DFT results

DFT-PBEsol gives HfW2O8 in P213 a unit cell volume of 770.9 Å³ and a number of atoms in the cell of 44.
r2SCAN+D4 gives trigonal lithium thorium nitride Li2ThN2 in P-3m1 a unit cell volume (5 atoms) of 64.45 Å³.
r2SCAN+U gives Cs2Pu3O8(TeO3)2 in P-1 a unit cell volume of 406.8 Å³ and a number of formula units Z of 1.
PET-OMat-S+D3(BJ) (machine-learned potential) predicts that monoclinic indium gallium aluminum phosphide InGaAlP3 in Cm has a unit cell volume (24 atoms) of 524.8 Å³.
SCAN predicts that Al2TeO6 in P-31m has a unit cell volume of 82.84 Å³, a number of formula units Z of 1 and a volume per atom of 9.204 Å³.
MACE-MPA-0 (machine-learned potential) gives Hg2SiS4 in I-42m a unit cell volume (Z = 2) of 356.1 Å³.
r2SCAN+rVV10 predicts that tetragonal CaPt2B2C in I4/mmm has a unit cell volume (Z = 2) of 153.9 Å³.
DFT-r2SCAN gives Sc3Ni4Si4 in Immm a unit cell volume (22 atoms) of 310.0 Å³.
DFT (LDA) predicts that hexagonal Co2AgCu intermetallic in P-6m2 has a unit cell volume (Z = 1) of 47.61 Å³ and a volume per atom of 11.90 Å³.
AM05 gives tetragonal NbPd intermetallic in P4/mmm a unit cell volume of 31.29 Å³ and a number of atoms in the cell of 2.
DFT-r2SCAN gives rhombohedral LaYSbS in R3m a unit cell volume (hexagonal axes) of 332.6 Å³, a number of atoms in the cell of 12 and a volume per atom of 27.72 Å³.
EAM (force field) gives orthorhombic Pt5Pd intermetallic in Cmmm a unit cell volume of 179.5 Å³ and a number of atoms in the cell of 12.